Computed values

## penroseite (nickel diselenide)
r2SCAN+rVV10 results
cell volume (12 atoms): 215.0 Å³

## SnGe (space group P3m1)
PET-OMAD-S (machine-learned potential) results
cell volume: 229.1 Å³
number of atoms in the cell: 8
volume per atom: 28.64 Å³

## Ba$_3$SnO (space group Imma)
r2SCAN results
cell volume (Z = 4): 654.8 Å³

## Bi (space group Fm-3m)
PBE results
cell volume (4 atoms): 126.8 Å³

## TaCuSn (space group P6$_3$/mmc)
r2SCAN results
cell volume: 100.9 Å³
number of formula units Z: 2

## Zr2TaRh3 (space group Immm)
r2SCAN results
cell volume: 211.0 Å³
number of atoms in the cell: 12

## InAl$_3$SbAs$_3$ (space group R3m)
r2SCAN results
cell volume (hexagonal axes): 617.3 Å³
number of formula units Z: 3
volume per atom: 25.72 Å³

## LiLaTe2 (space group R-3m)
PET-MAD-S 1.6 (machine-learned potential) results
cell volume (hexagonal axes): 378.8 Å³
number of formula units Z: 3

## ScHBrI (space group R3m)
vdW-DF-cx results
cell volume (hexagonal axes, Z = 3): 254.4 Å³

## Sc$_6$CoNi$_3$Zn$_2$ (space group I4mm)
N12 results
cell volume (24 atoms): 386.8 Å³

## In2HfCl6 (space group P-3m1)
r2SCAN+rVV10 results
cell volume: 240.6 Å³
number of atoms in the cell: 9
volume per atom: 26.73 Å³

## Ti$_8$CoNi$_3$ (space group C2/m)
PBEsol results
remark: doubtful: it relaxed to a cell whose proportions differ from the given one's by over 8%
cell volume (Z = 2): 336.5 Å³
volume per atom: 14.02 Å³

## B2 TiOs
rev-vdW-DF2 results
cell volume: 29.27 Å³
number of atoms in the cell: 2

## Y2N (space group I41/amd)
r2SCAN results
cell volume (12 atoms): 249.9 Å³

## AgCrO$_3$F (space group C2/m)
r2SCAN results
cell volume (24 atoms): 353.0 Å³
volume per atom: 14.71 Å³

## LiC$_2$S$_2$ (space group C2/m)
r2SCAN results
cell volume: 369.8 Å³
number of formula units Z: 4
volume per atom: 18.49 Å³